First-principles data

* PbBe(CO3)2 (No. 5): HSE06 hybrid DFT cell volume (Z = 2) 259.2 Å³